We ran DFT-PBEsol on half-Heusler ScAuSn and found that its conventional cell volume (Z = 4) is 264.5 Å³ and its volume per atom is 22.04 Å³.
When CuAl6 (space group C2/m, No. 12) is calculated with EAM (force field), the conventional cell volume is 206.3 Å³ and the number of atoms in the cell is 14.
When RbNiAsF6 (space group P3, No. 143) is calculated with DFT-HSE06, the volume of the unit cell is 158.8 Å³, the number of atoms in the cell is 9 and the volume per atom is 17.64 Å³.
When WC-type TaC (space group P-6m2) is calculated with SevenNet-0 (machine-learned potential), the conventional cell volume is 23.29 Å³ and the number of formula units Z is 1.
When Zr4Ta4AgAu3 (space group I4mm, No. 107) is calculated with DFT-PBEsol, the unit cell volume is 447.8 Å³, the number of atoms in the cell is 24 and the volume per atom is 18.66 Å³.
We ran BEEF-vdW on MnFe2Ni (space group R-3m, No. 166) and found that its unit cell volume (hexagonal axes, 12 atoms) is 146.6 Å³ and its volume per atom is 12.21 Å³.
We ran DFT-r2SCAN on CsTb3Ni2Cu6Si6As2 (space group P-4m2, No. 115) and found that its conventional cell volume is 348.2 Å³, its number of atoms in the cell is 20 and its volume per atom is 17.41 Å³.
We ran DFT-r2SCAN on Sm7Tl6Si2 (space group Cmmm, No. 65) and found that its unit-cell volume is 804.0 Å³, its number of atoms in the cell is 30 and its volume per atom is 26.80 Å³.